First-principles data

According to r2SCAN, molybdenum disilicide (Fddd, orthorhombic) has a volume of the unit cell of 319.2 Å³, a number of formula units Z of 8 and a volume per atom of 13.30 Å³.
According to r2SCAN, Ag8SnSe6 (Pmn21, orthorhombic) (remark: it relaxed far from the starting structure) has a volume of the unit cell (30 atoms) of 695.4 Å³.
According to r2SCAN+rVV10, Mn3FeCrS5 (C2221) has a volume of the unit cell of 807.6 Å³ and a number of atoms in the cell of 40.
At the r2SCAN+rVV10 level, AsTe5 (Cmmm) shows a volume of the unit cell (12 atoms) of 361.6 Å³.
According to r2SCAN, FeCo4Ga3 (P4/mmm) has a volume of the unit cell of 93.12 Å³, a number of atoms in the cell of 8 and a volume per atom of 11.64 Å³.
According to PBE, Ba3Mg2Ta3Sb10 (Amm2, orthorhombic) has a volume of the unit cell (Z = 2) of 983.7 Å³.
According to PBEsol, CsRbCd2P2 (P-3m1, trigonal) has a volume of the unit cell of 182.3 Å³ and a number of formula units Z of 1.
According to PBEsol, ScInGeSiO7 (P1) has a volume of the unit cell of 134.6 Å³ and a number of atoms in the cell of 11.
At the r2SCAN level, BaMnSc2S5 (P63/mmc, hexagonal) shows a volume of the unit cell (18 atoms) of 443.2 Å³ and a volume per atom of 24.62 Å³.
According to r2SCAN, Sc3SnP2 (P63/mmc, hexagonal) has a volume of the unit cell (12 atoms) of 249.7 Å³.
According to r2SCAN, MgLa2Al (P4/mmm, tetragonal) has a volume of the unit cell (Z = 1) of 118.5 Å³.
At the r2SCAN level, ZrAl (P4/mmm, tetragonal) shows a volume of the unit cell (Z = 1) of 38.40 Å³.